- CaSnS2 (space group P4/mmm): DFT (PBEsol) volume of the conventional unit cell (4 atoms) 92.65 Å³
- Nd2CoO4 (space group Fmmm): DFT (PBEsol) (remark: not the ground state) volume of the conventional unit cell (Z = 4) 337.7 Å³, volume per atom 12.06 Å³
- Ag3BiO4 (space group P-43m): optPBE-vdW volume of the conventional unit cell (8 atoms) 143.9 Å³
- KIrTeSe (space group C2/m): MACE-MPA-0 (machine-learned potential) volume of the conventional unit cell (Z = 4) 415.4 Å³
- NiCaSrSi3 (space group P-62m): SevenNet-l3i5 (machine-learned potential) volume of the conventional unit cell (Z = 3) 369.2 Å³, volume per atom 20.51 Å³
- ordered ScHf0.25Zr0.75IrCo (space group P-43m): DFT (PBEsol) volume of the conventional unit cell 257.0 Å³, number of atoms in the cell 16
- BSi2As (space group I-42d): PET-OMAD-S (machine-learned potential) volume of the conventional unit cell (16 atoms) 257.3 Å³
- Ruddlesden-Popper TiSr2O4: DFT (PBE) volume of the conventional unit cell (Z = 2) 195.5 Å³
- Pd3Mn (space group P63/mmc): DFT (PBEsol) volume of the conventional unit cell 115.2 Å³, number of atoms in the cell 8, volume per atom 14.40 Å³
- ScSe3 (space group Cmcm): optB86b-vdW volume of the conventional unit cell 338.1 Å³, number of formula units Z 4
- PbPd7As2 (space group Fmmm): MACE-MPA-0 (machine-learned potential) volume of the conventional unit cell (40 atoms) 691.6 Å³, volume per atom 17.29 Å³
- SrRu2C2 (space group I4/mmm): DFT (PBE) volume of the conventional unit cell (Z = 2) 154.8 Å³, volume per atom 15.48 Å³
- AlGa4InAs6 (space group P3m1): GFN1-xTB (tight binding) volume of the conventional unit cell 284.9 Å³, number of formula units Z 1
- Zn3AgLa2Ge4 (space group P-4m2): r2SCAN meta-GGA volume of the conventional unit cell 201.3 Å³, number of atoms in the cell 10
- akimotoite (MgSiO3) (space group R-3): r2SCAN meta-GGA volume of the conventional unit cell (hexagonal axes, Z = 6) 262.3 Å³
- Sr6YAlB6O18 (space group R-3): r2SCAN meta-GGA volume of the conventional unit cell (hexagonal axes) 1164 Å³, number of formula units Z 3
- MgDy2Si2 (space group P4/mbm): r2SCAN meta-GGA volume of the conventional unit cell 215.3 Å³, number of formula units Z 2
- In3Hg6Nb2Ta (space group Cmmm): DFT (PBEsol) volume of the conventional unit cell 516.2 Å³, number of formula units Z 2
- W5V4S (space group Cmcm): DFT (PBEsol) volume of the conventional unit cell 570.0 Å³, number of atoms in the cell 40
- SrZnSbF (space group P4/nmm): r²SCAN+rVV10 volume of the conventional unit cell 171.5 Å³, number of formula units Z 2
- Al4In4NAs7 (space group R3m): GFN1-xTB (tight binding) volume of the conventional unit cell (hexagonal axes, Z = 3) 1078 Å³, volume per atom 22.46 Å³
- A15 V3As (space group Pm-3n): SevenNet-0 (machine-learned potential) volume of the conventional unit cell 107.4 Å³, number of formula units Z 2
- AlTi4SiC2 (space group P-6m2): r2SCAN meta-GGA volume of the conventional unit cell 106.8 Å³, number of atoms in the cell 8, volume per atom 13.35 Å³
- Pb3Cu6ZnFe2S12 (space group I-4): r2SCAN meta-GGA volume of the conventional unit cell 993.1 Å³, number of formula units Z 2, volume per atom 20.69 Å³